Within r²SCAN, GeSiCSn in Cc, monoclinic (under 10 GPa pressure) (remark: doubtful: the gap is so narrow that the bands may be crossed or inverted) is found to have a calculated energy gap of 0.14 eV.
Within r²SCAN, Fe₄PdAl₅ intermetallic in P4/mmm, tetragonal is found to have a calculated energy gap of 0.00 eV.
ordered ZnSn₀.₅Si₀.₅P₂ in I4̄, tetragonal was studied in HSE06, where its calculated energy gap equals 1.94 eV.
rock-salt NaF was studied in HSE06, where its calculated energy gap equals 8.73 eV. Experiment gives it a band gap of 11.5 eV.
NbMoS4 in P-6m2 was studied in HSE06, where its calculated energy gap equals 0.00 eV.
thallium rhodium fluoride (TlRhF₆) in C2/m, monoclinic was studied in HSE06, where its calculated energy gap equals 2.65 eV.
Within RPBE, sodium indium selenide (NaInSe₂) in R3̄m, rhombohedral is found to have a calculated energy gap of 0.98 eV.
Within r²SCAN+rVV10, yttrium platinum selenide (Y₂PtSe₅) in P3̄m1, trigonal is found to have a calculated energy gap of 0.84 eV.
Within PBE0, spinel CdCr2Se4 in Fd-3m is found to have a calculated energy gap of 1.93 eV. As measured, it has an optical gap of 1.35 eV (spinel, 190 K, optical absorption edge).
Within r²SCAN+SOC, Au₄Al₂Sn₃BiSb₂ in I4̄2m, tetragonal is found to have a calculated energy gap of 0.00 eV.
Within HSE06, Cs₃Bi₂ intermetallic in C2/c, monoclinic is found to have a calculated energy gap of 0.13 eV.
Within optB86b-vdW, MgCd₂STe₂ in Imm2, orthorhombic is found to have a calculated energy gap of 0.96 eV.